{"formula": "monoclinic ScTi5N6", "sg": "C2/m, no. 12", "xc": "DFT (r2SCAN)", "unit-cell volume (24 atoms) [Å³]": 233.8}
{"formula": "Li3PSe4", "sg": "I-42m", "xc": "DFT (r2SCAN)", "unit cell volume [Å³]": 366.9, "number of formula units Z": 2}